Sc2HfRu3Si3 in #38, 99Ru Mössbauer spectroscopy; DFT-r2SCAN; average isomer shift relative to Ru metal -0.26 mm/s